{"compound": "Ba2HfTiO6", "space_group": "P4mm", "system": "electrons", "method": "r2SCAN + SOC", "Seebeck coefficient at 600 K and a carrier concentration of 1e+18 cm⁻³ [μV K⁻¹]": -607, "Seebeck coefficient at 600 K and a carrier concentration of 1e+19 cm⁻³ [μV K⁻¹]": -410, "Seebeck coefficient at 600 K and a carrier concentration of 1e+20 cm⁻³ [μV K⁻¹]": -221, "Seebeck coefficient at 600 K and a carrier concentration of 1e+21 cm⁻³ [μV K⁻¹]": -84}